DFT results

compound; space group; functional; volume of the conventional unit cell [Å³]; number of formula units Z
GdTlNa2Cl6; P21; DFT-r2SCAN; 548.4; 2